Compound; Symmetry; Theory; ΔE_f [eV atom⁻¹]
Na4AlTiSi2O8(PO4); No. 9; r²SCAN; -2.78
Cu5Se3; P42/mnm; r2SCAN+rVV10; -0.15
Ag2Al2Se3S; No. 5; HSE06; -0.80
Mg3RhPd2Ga3; No. 189; r²SCAN; -0.58